According to r2SCAN, harmonic, at constant volume, intermetallic Sc4Co3Al16 (P4/mmm) has a harmonic vibrational heat capacity at 298 K calculated with r2SCAN of 501 J/(mol K).
According to r2SCAN, harmonic, at constant volume, KHg2F5 (potassium mercury fluoride) (P2_1/c) (element: F) has a harmonic vibrational heat capacity at 298 K calculated with r2SCAN of 184.8 J/(mol K).
At the r2SCAN+rVV10, harmonic, at constant volume level, Pt7I8Br6 (Cmce) shows a harmonic vibrational heat capacity at 298 K calculated with r2SCAN of 506 J/(mol K).
At the r2SCAN, harmonic, at constant volume level, C12 Cs1 N12 O12 Rb11 (C2) shows a harmonic vibrational heat capacity at 298 K calculated with r2SCAN of 883 J/(mol K).
At the r2SCAN, harmonic, at constant volume level, intermetallic NiBe3 (Pm-3m) (element: Ni) shows a harmonic vibrational heat capacity at 298 K calculated with r2SCAN of 71.6 J/(mol K).
At the r2SCAN, harmonic, at constant volume level, Ga2MoO6 (P42/mnm) shows a harmonic vibrational heat capacity at 298 K calculated with r2SCAN of 167.4 J/(mol K).
According to r2SCAN, harmonic, at constant volume, Ba2Ta2O7 (barium tantalum oxide) (Cmcm) has a harmonic vibrational heat capacity at 298 K calculated with r2SCAN of 219 J/(mol K).
At the r2SCAN, harmonic, at constant volume level, CaCu4P2 (calcium copper phosphide) (P2_1/c) shows a harmonic vibrational heat capacity at 298 K calculated with r2SCAN of 162.4 J/(mol K).
At the r2SCAN, harmonic, at constant volume level, L12 MnPd3 (Pm-3m) shows a harmonic vibrational heat capacity at 298 K calculated with r2SCAN of 95.2 J/(mol K).
At the r2SCAN, harmonic, at constant volume level, Na2 O5 Si2 (P2_1) shows a harmonic vibrational heat capacity at 298 K calculated with r2SCAN of 153.0 J/(mol K). In experiments on Na2 O5 Si2 (SOL-A), the heat capacity is 37.404 cal/(mol K) (298 K).
At the r2SCAN, harmonic, at constant volume level, Al2WO6 (P-31m) shows a harmonic vibrational heat capacity at 298 K calculated with r2SCAN of 150.3 J/(mol K).
At the r2SCAN+rVV10, harmonic, at constant volume level, Bi2 O1 S2 (P4/nmm) shows a harmonic vibrational heat capacity at 298 K calculated with r2SCAN of 114.5 J/(mol K).
According to r2SCAN, harmonic, at constant volume, wurtzite AlN (P6_3mc) has a harmonic vibrational heat capacity at 298 K calculated with r2SCAN of 29.6 J/(mol K). As measured, AlN (P63mc) has a heat capacity of 30.2 J/(mol K) (300 K, tabulated as constant-volume specific heat).
According to r2SCAN+rVV10, harmonic, at constant volume, O1 Sr2 Te1 (P4/nmm) has a harmonic vibrational heat capacity at 298 K calculated with r2SCAN of 92.8 J/(mol K).
At the r2SCAN, harmonic, at constant volume level, BaAu2Sb2 (P21/m) shows a harmonic vibrational heat capacity at 298 K calculated with r2SCAN of 123.0 J/(mol K).
At the r2SCAN, harmonic, at constant volume level, Cd26 Cu1 I1 Se26 (F-43m) (element: I) shows a harmonic vibrational heat capacity at 298 K calculated with r2SCAN of 1301 J/(mol K).
According to r2SCAN+rVV10, harmonic, at constant volume, As1 Cd4 I2 P1 (I-42m) has a harmonic vibrational heat capacity at 298 K calculated with r2SCAN of 191.2 J/(mol K).
According to r2SCAN, harmonic, at constant volume, intermetallic Tb4PdGa12 (Im-3m) has a harmonic vibrational heat capacity at 298 K calculated with r2SCAN of 408 J/(mol K).
According to r2SCAN, harmonic, at constant volume, As4 Ga4 S1 Zn1 (R3m) has a harmonic vibrational heat capacity at 298 K calculated with r2SCAN of 231 J/(mol K).
According to r2SCAN, harmonic, at constant volume, Bi1 F1 Mg16 O31 Si7 (R3m) has a harmonic vibrational heat capacity at 298 K calculated with r2SCAN of 941 J/(mol K).
At the r2SCAN, harmonic, at constant volume level, B1 S3 Y4 (Cmmm) shows a harmonic vibrational heat capacity at 298 K calculated with r2SCAN of 179.2 J/(mol K).
According to r2SCAN, harmonic, at constant volume, LiO2 (lithium oxide) (P6_3/mmc) has a harmonic vibrational heat capacity at 298 K calculated with r2SCAN of 57.6 J/(mol K).
According to r2SCAN, harmonic, at constant volume, Hf2ZnN (P63/mmc) has a harmonic vibrational heat capacity at 298 K calculated with r2SCAN of 87.6 J/(mol K).
According to r2SCAN, harmonic, at constant volume, AlB2-type YB2 has a harmonic vibrational heat capacity at 298 K calculated with r2SCAN of 53.7 J/(mol K).
According to r2SCAN, harmonic, at constant volume, YTaB4 (P6/mmm) has a harmonic vibrational heat capacity at 298 K calculated with r2SCAN of 97.8 J/(mol K).
According to r2SCAN, harmonic, at constant volume, Na3BaGe3 (sodium barium germanide) (P6_3/m) has a harmonic vibrational heat capacity at 298 K calculated with r2SCAN of 168.7 J/(mol K).
At the r2SCAN, harmonic, at constant volume level, Ba2HfTiO6 (barium hafnium titanium oxide) (Fm-3m) shows a harmonic vibrational heat capacity at 298 K calculated with r2SCAN of 205 J/(mol K).
According to r2SCAN, harmonic, at constant volume, L12 ScPt3 (Pm-3m) has a harmonic vibrational heat capacity at 298 K calculated with r2SCAN of 95.2 J/(mol K).
According to r2SCAN, harmonic, at constant volume, Ag1 B1 O4 Zn2 (Pmn2_1) has a harmonic vibrational heat capacity at 298 K calculated with r2SCAN of 142.4 J/(mol K).
According to r2SCAN, harmonic, at constant volume, intermetallic Hf2Fe7 (C2/m) has a harmonic vibrational heat capacity at 298 K calculated with r2SCAN of 207.0 J/(mol K).
At the r2SCAN+rVV10, harmonic, at constant volume level, Ag3VS4 (silver vanadium sulfide) (I-42m) shows a harmonic vibrational heat capacity at 298 K calculated with r2SCAN of 181.6 J/(mol K).
According to r2SCAN, harmonic, at constant volume, Mg3Ni20B6 (magnesium nickel boride) (Fm-3m) has a harmonic vibrational heat capacity at 298 K calculated with r2SCAN of 612 J/(mol K).